Computed values

RPBE predicts that a (201)-oriented orthorhombic Mg$_2$Pd$_5$Tl surface (Pbam) has a ΔE_CO* (RPBE) of -1.54 eV.
RPBE gives a (201)-oriented monoclinic La$_5$YIr$_3$ surface (Cm) a ΔE_CO* (RPBE) of -1.45 eV.